Sc3Y2N5 [I4/mmm, #139]
functional: PET-OMAD-S (machine-learned potential)
cell volume (20 atoms): 250.0 Å³

Sc4RhAu2Ga [R-3m, #166]
functional: DFT-r2SCAN
unit cell volume (hexagonal axes): 447.5 Å³
number of formula units Z: 3
volume per atom: 18.65 Å³

Li3AgO4 [Pmmm, #47]
functional: DFT-r2SCAN
conventional cell volume: 97.65 Å³
number of atoms in the cell: 8

Ti7In2Ga2B8 [P-6m2, #187]
functional: DFT-r2SCAN
volume of the unit cell (19 atoms): 232.2 Å³

MgMnFeS3 [Cc, #9]
functional: r2SCAN+rVV10
unit cell volume: 501.8 Å³
number of formula units Z: 4

PdNi3 [Cmmm, #65]
functional: EAM (force field)
conventional cell volume (8 atoms): 96.44 Å³

NaH4AsO5 [P21/m, #11]
functional: DFT-PBEsol
conventional cell volume (Z = 2): 226.6 Å³
volume per atom: 10.30 Å³

CaO [F-43m]
functional: DFT (LDA)
cell volume: 134.2 Å³
number of formula units Z: 4

VRh3In2 [P4/mmm]
functional: DFT-r2SCAN
cell volume V: 93.36 Å³
number of atoms in the cell: 6

Y2AuSi3 [Fmmm]
functional: DFT-r2SCAN
volume of the conventional unit cell (Z = 8): 951.4 Å³

manganese hexafluorozirconate (MnZrF6) [R-3, #148]
functional: DFT-HSE06
remark: doubtful
unit cell volume (hexagonal axes, 24 atoms): 422.7 Å³

TiSeS [P-4m2, #115]
functional: r2SCAN+D3(BJ)
unit cell volume: 154.4 Å³
number of formula units Z: 2

HfZrB4 [Immm]
functional: r2SCAN+D3(BJ)-ATM+SOC
volume of the conventional unit cell: 120.0 Å³
number of atoms in the cell: 12

h-ditungsten trinitride
functional: rVV10
volume of the conventional unit cell: 115.2 Å³
number of atoms in the cell: 10

Hf2Cd3In2Sn [Pmmm, #47]
functional: DFT-r2SCAN
unit cell volume (8 atoms): 169.6 Å³
volume per atom: 21.20 Å³

CdZn3SeTeS2 [Amm2, #38]
functional: DFT-r2SCAN
volume of the unit cell: 382.3 Å³
number of formula units Z: 2